DFT results

Formula & Space group & Case & Method & Remark & Result & lab value \\
\hline
orthorhombic MgSiN$_2$ & Pna2$_1$ & - & r2SCAN+rVV10 & - & density 3.16 g/cm³; energy above competing phases -215 meV/atom; cohesive energy 5.48 eV/atom & density = 3140 kg/m³ (ceramic, 300 K) \\
Ta$_2$AgYTe$_6$ & P$\bar{1}$ & spin-paired calculation & r2SCAN+rVV10 & - & density 7.87 g/cm³; cohesive energy 4.55 eV/atom; states at Fermi level 0.267 per eV per atom & - \\
ZnCd$_2$Mg$_2$Se$_5$ & I$\bar{4}$m2 & - & r2SCAN & - & density 4.590 g/cm³; mean distance to the nearest neighbour 2.568 Å; lattice constant a 4.212 Å; lattice constant c 29.92 Å; mean distance from the Se site to its 4 nearest neighbours 2.585 Å & - \\
Cd$_2$Pt$_2$La & I4/mmm & - & r2SCAN & - & density 11.40 g/cm³; mean distance to the nearest neighbour 2.822 Å; lattice constant a 4.111 Å; lattice constant c 13.00 Å; mean distance from the Cd site to its 4 nearest neighbours 2.819 Å & - \\
Ga$_2$BeO$_4$ & P2$_1$/m & - & r2SCAN & - & density 4.49 g/cm³; cohesive energy 5.26 eV/atom & - \\
W & Fm-3m & - & r2SCAN & - & density 18.78 g/cm³; mean distance to the nearest neighbour 2.843 Å; lattice constant a 4.021 Å; mean distance from the W site to its 12 nearest neighbours 2.843 Å & W (Im-3m): density = 19.1 g/cm³ (given as specific gravity); W (cubic close packed, Fm-3m): a = 4.17 Å (film, evaporated on to cold surface) \\
K$_3$C$_4$S & P$\bar{3}$m1 & - & r2SCAN+rVV10 & - & density 1.66 g/cm³; energy above competing phases 53 meV/atom; cohesive energy 5.03 eV/atom; states at Fermi level 0.16 per eV per atom & - \\
amorphous Fe$_{60}$Ta$_6$B$_{10}$P$_{24}$ & - & - & r2SCAN & a learned potential made the glass & density 7.61 g/cm³ & - \\